Task: estimate the r2SCAN+rVV10 result for Bi5TiCe3 [#193] (remark: the magnetic order is undecided).
Answer: total spin moment 3.16 μB per formula unit

Q: What does r2SCAN+rVV10 give for Ta2MoSeS5 [Cm]?
A: The total spin moment is 0.00 μB/formula unit.

Q: What does r²SCAN give for OsNa3N3 [#36]?
A: The total spin moment per formula unit is 0.00 μB.

Q: What does GGA-PBE give for PtNiCo2 [P4mm] (remark: another spin order may be lower)?
A: The magnetic moment is 4.67 μB per formula unit.

Task: estimate the GGA-PBEsol result for L10 NiFe [#123].
Answer: total moment μ_tot 3.14 μB per formula unit

Q: What does DFT-LDA give for Ag3Au4Mn2 [#12] (remark: another spin order may be lower)?
A: The total spin moment is 8.26 μB/formula unit.

Q: What does r2SCAN+rVV10 give for NaBe2BO3F2 [#5]?
A: The total magnetic moment is 0.00 μB/formula unit.

Task: estimate the r2SCAN+rVV10 result for W2TaAs [#129].
Answer: total moment μ_tot 0.00 μB per formula unit

Q: What does HSE give for Al4P2S3 [#36]?
A: The total magnetic moment is 0.00 μB/formula unit.

Q: What does r²SCAN give for In2N [#164] (remark: the magnetic order is undecided)?
A: The total spin moment is 0.00 μB/formula unit.

Q: What does r²SCAN give for TcY8Si7O28 [#1] (remark: the magnetic order is undecided)?
A: The total magnetic moment per formula unit is 1.00 μB.

Task: estimate the GGA-PBE result for Fe5Ni3 [Im-3m] (remark: another spin order may be lower).
Answer: net magnetic moment 15.57 μB/formula unit